At the r2SCAN level, MgCu2-type W₂Zr shows a softest optical mode frequency at q = 0 (negative if unstable) of 141.4 1/cm, an e-ph coupling constant of 0.207 and an electronic mean free path ℓ at 300 K of 15.85 nm. According to PBEsol, GaIn₅P₆ in P3m1, trigonal (ε_[0001] = +0.75%, uniaxial) has a directionally averaged hole effective mass (harmonic mean) of 0.122 m_0, a total energy per atom referenced to zero strain of 0.480 meV atom⁻¹ and a stress along the uniaxial loading direction (positive for tension) of 0.855 GPa. At the r2SCAN level, CuPt₇ in Fm-3m, cubic shows an electronic mean free path ℓ at 300 K of 6.600 nm. At the HSEsol level, KYC4 in C2/m shows a calculated direct band gap of 3.810 eV. At the r2SCAN level, Ir₄NiGd in Pmmm, orthorhombic shows a B0 of 239 GPa. According to HSE06, CdGeP₂ chalcopyrite has an E_form of -0.16 eV per atom. Experiment gives it a formation enthalpy of -97.2 kJ/mol, or -0.252 eV/atom. According to HSEsol, half-Heusler LiMgBi in F-43m has a calculated lowest direct bandgap of 0.81 eV, a calculated band-gap energy (incl. SOC) of 0.22 eV, a crystal density of 5.29 g/cm³ and an energy above the lowest-energy combination of other phases of 170 meV atom⁻¹. In experiments on it, the band gap is 0.4 eV (antifluorite type). At the r²SCAN+rVV10 level, chalcopyrite CuTlS₂ in I-42d, tetragonal shows a magnetization M of 0.00 μB/atom. At the r2SCAN level, half-Heusler IrHfSb in F-43m, cubic (remark: without LO-TO splitting) shows a highest-frequency Γ mode without LO–TO splitting of 175 1/cm. At the PET-OMat-S+D3(BJ) (machine-learned potential) level, half-Heusler LiCdP in F-43m shows a softest optical mode frequency at q = 0 (negative if unstable) of 219.9 1/cm, a lattice thermal conductivity (κxx + κyy + κzz)/3 at 300 K of 6.302 W/m·K and an isotopically pure lattice thermal conductivity κ_pure at 300 K, averaged over x, y and z of 6.542 W/m·K. At the r²SCAN+rVV10 level, GaNi₃Te₂ in P6₃/mmc, hexagonal shows a crystal density of 7.68 g/cm³, an energy above the lowest-energy combination of other phases of -10 meV atom⁻¹, a cohesive energy (E_coh) of 4.11 eV per atom and a Fermi-level density of states of 0.61 per eV per atom. According to r²SCAN+rVV10, a two-dimensional structure of CrOCl in Pmmn, orthorhombic (2 layers thick) has a cleaving energy of 0.25 J/m^2.